Simulation summary

compound; symmetry; theory; remark; result
C3H4KN7O; P21; r²SCAN; signs depend on the cell's orientation; "second-harmonic coefficient (d22) -0.82 pm/V; second-harmonic coefficient (d23) 0.36 pm/V; second-harmonic coefficient (d16) 0.09 pm/V; second-harmonic coefficient (d14) 0.00 pm/V"
PbB2O3F2; P31m; r²SCAN; signs depend on the cell's orientation; "second-harmonic coefficient (d11) 2.07 pm/V; second-harmonic coefficient (d33) 1.99 pm/V; second-harmonic coefficient (d31) 0.51 pm/V"
Sr2SeO5; I4mm; r²SCAN; signs depend on the cell's orientation; "second-harmonic coefficient (d31) 0.62 pm/V; second-harmonic coefficient (d33) -0.58 pm/V"
C8H4O4Sn; C2; r²SCAN; signs depend on the cell's orientation; "second-harmonic coefficient (d22) 3.03 pm/V; second-harmonic coefficient (d23) 2.48 pm/V; second-harmonic coefficient (d16) -1.25 pm/V; second-harmonic coefficient (d14) 1.04 pm/V"
quartz-type BPO4; P3121; r²SCAN; signs depend on the cell's orientation; second-harmonic coefficient (d11) 0.71 pm/V
MoW2S6; P-6m2; r²SCAN; signs depend on the cell's orientation; second-harmonic coefficient (d22) -12.8 pm/V
SiO2; C222; r²SCAN; signs depend on the cell's orientation; second-harmonic coefficient (d14) -0.03 pm/V
Ag2ZnSiO4; I-4; r²SCAN; signs depend on the cell's orientation; "second-harmonic coefficient (d14) -16.7 pm/V; second-harmonic coefficient (d31) -0.29 pm/V"